* PdPtZr6 in I4/mmm, no. 139: DFT (r2SCAN) CIE 1976 lightness 83, CIE 1976 a* coordinate 0.00, b* 7, chroma in the CIE L*a*b* colour space 7
* AlCu2InPt2Ti2 in P-4m2, no. 115: DFT (r2SCAN) CIE 1976 lightness 74, CIE 1976 a* coordinate 2, b* 7, chroma in the CIE L*a*b* colour space 7
* AlMg2Sn in P21/m, no. 11: DFT (r2SCAN) CIE 1976 lightness 85, CIE 1976 a* coordinate -1, b* -5, chroma in the CIE L*a*b* colour space 5
* AsNTi3 in Cmcm, no. 63: DFT (r2SCAN) CIE 1976 lightness 78, CIE 1976 a* coordinate 1, b* 6, chroma in the CIE L*a*b* colour space 6
* Ba6Sn2Ge in P-62m: DFT (r2SCAN) CIE 1976 lightness 72, CIE 1976 a* coordinate 1, b* -1, chroma in the CIE L*a*b* colour space 1
* Ru4ScY3 in P4/mmm, no. 123: DFT (r2SCAN) CIE 1976 lightness 71, CIE 1976 a* coordinate -1, b* 8, chroma in the CIE L*a*b* colour space 8
* CMoTa in C2/m, no. 12: DFT (r2SCAN) CIE 1976 lightness 77, CIE 1976 a* coordinate 1, b* 4, chroma in the CIE L*a*b* colour space 4
* InMg3Pd3 in R-3m, no. 166: DFT (r2SCAN) CIE 1976 lightness 88, CIE 1976 a* coordinate -2, b* 29, chroma in the CIE L*a*b* colour space 29
* MnMoPt6 in P4/mmm, no. 123: DFT (r2SCAN) CIE 1976 lightness 85, CIE 1976 a* coordinate -1, b* 2, chroma in the CIE L*a*b* colour space 3
* HfZrAg4 in P4/mmm: DFT (r2SCAN) CIE 1976 lightness 79, CIE 1976 a* coordinate -1, b* 4, chroma in the CIE L*a*b* colour space 4
* Al5HfPt in P4/mmm, no. 123: DFT (r2SCAN) CIE 1976 lightness 78, CIE 1976 a* coordinate 3, b* 2, chroma in the CIE L*a*b* colour space 4
* Ag7As in Fm-3m, no. 225: DFT (r2SCAN) CIE 1976 lightness 88, CIE 1976 a* coordinate 0.00, b* 3, chroma in the CIE L*a*b* colour space 3